Calculated properties

We ran r2SCAN meta-GGA on ScAlCO [R-3m] and found that its distance to the next valence band is 0.00 eV.

We ran HSE06 hybrid DFT on La on Zr's site next to Y on Hf's site in HfZrO4 [Pc] (an ordered alloy) and found that its transition level above valence band (0/-2) is 1.08 eV and its transition level below conduction band (0/-2) is 4.51 eV.

When Mn3(SeO3)4 [P-1] is calculated with r2SCAN+U+rVV10, the electron mass (at 4° from [1−11]) is 2.6 m_e, the electron mass (at 21° from [10−1]) is 5.3 m_e and the electron mass (at 3° from b) is 20 m_e.

We ran r2SCAN meta-GGA on cubic MnIrZnGa [#216] and found that its nearest neighbours (Ir–Zn) is 2.62 Å, its nearest neighbours (Mn–Ga) is 2.62 Å and its nearest neighbours (Mn–Zn) is 2.62 Å.

We ran r2SCAN meta-GGA on triclinic Zr4ZnCdN [#2] (with the lattice vectors of Zr4ZnCdO) and found that its mean distance to the nearest neighbour is 2.356 Å and its mean distance from the N site to its 6 nearest neighbours is 2.261 Å.

We ran HSE06 hybrid DFT on orthorhombic SrCaSnO4 [#26] and found that its volume is 13.9 Å³/atom.

When the (1 0 0) surface of monoclinic Pd4AuB [#15] is calculated with r2SCAN meta-GGA, the work function is 4.83 eV.

We ran r2SCAN meta-GGA on CuPSe [Pnma] and found that its bulk modulus is 77 GPa.

We ran r2SCAN+rVV10 on Cu2SnTe3 [Fdd2] and found that its states at Fermi level with spin-orbit coupling is 0.08 per eV per atom.

We ran DFT (PBEsol) on rhombohedral RbK4AgSb2 [#166] and found that its mean electron effective mass is 0.17 m_e.

We ran GFN1-xTB (tight binding) on trigonal InAl3As3Bi [#156] (remark: without LO-TO splitting) and found that its highest zone-center phonon frequency is 322 cm-1.

We ran r2SCAN+rVV10 on rhombohedral AgVBr6 [#148] and found that its energy above hull is 40 meV/atom, its cohesive energy is 2.78 eV/atom and its density is 5.10 g/cm³.